Simulation summary

1. OsPdAs (F-43m): r2SCAN crystal density 12.91 g/cm³, average nearest-neighbor distance ⟨dNN⟩ 2.494 Å, lattice parameter a 5.760 Å, mean distance between the osmium site and the 4 closest atoms 2.494 Å
2. Pd2AuSn (P4/mmm): PBEsol crystal density 13.33 g/cm³, average nearest-neighbor distance ⟨dNN⟩ 2.827 Å, lattice parameter a 4.125 Å, c 3.867 Å, mean distance between the gold site and the 12 closest atoms 2.857 Å
3. SrZrNi2As2 (P-3m1): r²SCAN+rVV10 crystal density 6.74 g/cm³, E_hull (compound itself excluded from the hull) -6 meV/atom, cohesive energy 4.94 eV atom⁻¹, DOS at the Fermi level 0.34 per eV per atom
4. CoNiP4 (C2/m), no spin: r2SCAN crystal density 5.00 g/cm³, cohesive energy 4.29 eV atom⁻¹, DOS at the Fermi level 0.175 per eV per atom
5. melt-quenched amorphous AlSiBOxNy (Al:Si:B = 49:33:18, O:N = 61:39): r²SCAN+rVV10 (remark: a learned potential made the glass) mass per unit volume 2.837 g/cm³, Young's modulus E 156.978 GPa, average cation coordination number 4.004, average bond distance 1.735 Å, E_form -2.216 eV atom⁻¹
6. ordered Sr0.5Ca0.5Ni2F6 (C2/m): r2SCAN crystal density 4.111 g/cm³, average nearest-neighbor distance ⟨dNN⟩ 2.032 Å, lattice parameter a 11.40 Å, lattice constant b 9.030 Å, c 5.209 Å, lattice angle β of the conventional cell 117.2 deg
7. DyCuIn (P-62m): r2SCAN crystal density 9.12 g/cm³, E_hull (compound itself excluded from the hull) -35 meV/atom, DOS at the Fermi level 0.36 per eV per atom
8. Ca2OSe (C2/m): r2SCAN crystal density 3.57 g/cm³, E_hull (compound itself excluded from the hull) 159 meV/atom, cohesive energy 5.00 eV atom⁻¹